Simulation summary

1. La2Si2Sb [R-3m]: r²SCAN mass density 5.66 g cm⁻³, cohesive energy 4.91 eV/atom, Fermi-level density of states 0.42 per eV per atom
2. Ta$_{4}$AlB$_{4}$ [Immm, no. 71], NSP calculation: r²SCAN mass density 12.61 g cm⁻³, cohesive energy 7.36 eV/atom, Fermi-level density of states 0.63 per eV per atom
3. LaGdO$_{2}$Br$_{2}$ [P4mm, no. 99]: r2SCAN+rVV10 mass density 6.55 g cm⁻³, energy relative to competing phases 17 meV/atom, cohesive energy 6.12 eV/atom
4. V$_{2}$O$_{4}$·H$_{2}$O [Fmm2, no. 42]: r2SCAN+U mass density 2.84 g cm⁻³, energy relative to competing phases 138 meV/atom
5. RaIn$_{2}$O$_{4}$ [Fd-3m, no. 227]: r²SCAN mass density 7.44 g cm⁻³, energy relative to competing phases 99 meV/atom, cohesive energy 4.53 eV/atom
6. B-Ta$_{2}$O$_{5}$: r²SCAN mass density 8.75 g cm⁻³, energy relative to competing phases -112 meV/atom, cohesive energy 7.39 eV/atom; vs experiment: Ta2O5 (phase not stated): cohesive energy = 7.16 eV per atom (atomization enthalpy at 298 K, from measured heats, thermochemical cycle); Ta2O5 (rhombic): density = 8.2 g/cm³
7. RbAuBr$_{3}$Cl [Pc, no. 7]: r2SCAN+rVV10 mass density 4.95 g cm⁻³, cohesive energy 2.68 eV/atom; vs experiment: RbAuBr3Cl (phase not stated): density = 4.7 g/cm³ (pycnometry)
8. LaIrSb [Pnma, no. 62]: r²SCAN mass density 10.73 g cm⁻³, energy relative to competing phases 42 meV/atom, cohesive energy 5.52 eV/atom, Fermi-level density of states 0.57 per eV per atom
9. GeAs2Te4 [R-3m]: r2SCAN+rVV10 mass density 6.32 g cm⁻³, energy relative to competing phases 22 meV/atom, cohesive energy 2.89 eV/atom; vs experiment: density = 6.26 g/cm³ (trigonal, X-ray density)
10. YO(OH) [P2$_{1}$3, no. 198]: GGA-PBE mass density 4.53 g cm⁻³, energy relative to competing phases 50 meV/atom, cohesive energy 5.77 eV/atom
11. MoFe$_{3}$B$_{2}$ [Fmm2, no. 42]: r²SCAN mass density 7.89 g cm⁻³, energy relative to competing phases 159 meV/atom, cohesive energy 5.49 eV/atom, Fermi-level density of states 0.47 per eV per atom
12. BaSr$_{2}$WO$_{6}$ [R3, no. 146]: r²SCAN mass density 6.38 g cm⁻³, energy relative to competing phases 19 meV/atom, cohesive energy 6.04 eV/atom
13. TiNb$_{4}$Sb$_{2}$Te$_{2}$ [C2/m, no. 12]: r2SCAN+rVV10 mass density 7.93 g cm⁻³, cohesive energy 5.15 eV/atom, Fermi-level density of states 0.313 per eV per atom
14. ordered HgI$_{1.75}$Br$_{0.25}$ [Pmm2, no. 25]: r2SCAN+D3 mass density 6.13 g cm⁻³, energy relative to competing phases 8 meV/atom
15. NaCuCl2 [I4/mcm], no spin: r²SCAN mass density 3.39 g cm⁻³
16. Mg2IrH7 [Fm-3m]: r²SCAN mass density 5.60 g cm⁻³, cohesive energy 2.91 eV/atom
17. Hf$_{2}$PbH$_{2}$ [P-3m1, no. 164]: rev-vdW-DF2 mass density 12.62 g cm⁻³, Fermi-level density of states 0.388 per eV per atom
18. SnI$_{2}$F$_{2}$ [P2/c, no. 13]: r2SCAN+rVV10 mass density 4.30 g cm⁻³, energy relative to competing phases 46 meV/atom, cohesive energy 3.14 eV/atom
19. Sc$_{2}$Zr$_{3}$Si$_{3}$C [P6$_{3}$/mcm, no. 193]: r²SCAN mass density 4.91 g cm⁻³, energy relative to competing phases 18 meV/atom, cohesive energy 6.09 eV/atom, Fermi-level density of states 0.42 per eV per atom
20. HgSi$_{2}$O$_{4}$ [P6/mmm, no. 191]: r2SCAN+rVV10 mass density 4.98 g cm⁻³, energy relative to competing phases 115 meV/atom, cohesive energy 5.61 eV/atom
21. BiScSe$_{3}$ [P2/m, no. 10]: r2SCAN+rVV10 mass density 6.12 g cm⁻³, energy relative to competing phases 61 meV/atom, cohesive energy 4.12 eV/atom
22. SrRhH$_{3}$ [Pm-3m, no. 221]: GGA-PBEsol mass density 6.19 g cm⁻³, Fermi-level density of states 0.18 per eV per atom
23. CaHf$_{2}$S$_{4}$ [R-3m, no. 166]: r2SCAN+rVV10 mass density 6.10 g cm⁻³, energy relative to competing phases 147 meV/atom, cohesive energy 5.83 eV/atom, Fermi-level density of states 0.46 per eV per atom
24. MgAl2GeAs4 [I-42m]: r2SCAN+rVV10 mass density 3.98 g cm⁻³, cohesive energy 3.67 eV/atom
25. MgSnTeO$_{6}$ [P312, no. 149]: GGA-PBE mass density 5.88 g cm⁻³, energy relative to competing phases 56 meV/atom, cohesive energy 4.39 eV/atom
26. (PCl$_{4}$)(Cl$_{2}$)(Br$_{3}$) [P1, no. 1]: r2SCAN+D4 mass density 2.50 g cm⁻³, energy relative to competing phases 46 meV/atom
27. Na2PdC2 [P-3m1]: r2SCAN+rVV10 mass density 3.33 g cm⁻³, energy relative to competing phases 43 meV/atom, cohesive energy 4.42 eV/atom
28. rhombohedral CsGeCl$_{3}$: GGA-PBEsol mass density 3.46 g cm⁻³; vs experiment: CsGeCl3 (hexagonal): density = 3.15 g/cm³ (298 K)
29. MgPoF$_{6}$ [R-3, no. 148]: r²SCAN mass density 4.87 g cm⁻³, cohesive energy 4.02 eV/atom
30. SiB$_{2}$O$_{5}$ [I-4, no. 82]: GGA-PBE mass density 1.07 g cm⁻³, energy relative to competing phases 23 meV/atom, cohesive energy 6.59 eV/atom
31. Rb$_{3}$MoN$_{3}$ [Cmcm, no. 63]: r²SCAN mass density 3.93 g cm⁻³, cohesive energy 3.55 eV/atom
32. Ni$_{5}$V$_{2}$O$_{12}$ [P-1, no. 2]: r2SCAN+rVV10 mass density 4.96 g cm⁻³, cohesive energy 5.19 eV/atom